Calculated properties

With r2SCAN meta-GGA, we obtain for NaBa8Sr6Gd(O2)16 in P1 a volume of the conventional unit cell (48 atoms) of 746.9 Å³ and a volume per atom of 15.56 Å³. Calculations on ZrNi3 in Pm-3m with r2SCAN+rVV10 yield a unit cell volume of 50.98 Å³ and a number of atoms in the cell of 4.